Computed values

[PBEsol] YLuPAsO₈ (space group I-4m2, no. 119): volume of the conventional unit cell (Z = 2) = 293.2 Å³
[rev-vdW-DF2] Sc₂GeI₂ (space group R-3m, no. 166): unit cell volume (hexagonal axes) = 418.6 Å³, number of formula units Z = 3, volume per atom = 27.90 Å³